First-principles data

Q: What does r2SCAN give for rhombohedral lanthanum zinc titanate (La2ZnTiO6) [R-3, #148]?
A: The size of the Zn NMR quadrupolar coupling CQ is 3.75 MHz, the maximum zinc nuclear quadrupole resonance (NQR) frequency is 1.12 MHz, the titanium electric field gradient (Vzz) is 1.03 ×10²¹ V/m², the asymmetry parameter of the electric field gradient at Ti is 0.00, the size of the Ti NMR quadrupolar coupling CQ is 6.16 MHz and the maximum titanium nuclear quadrupole resonance (NQR) frequency is 1.32 MHz.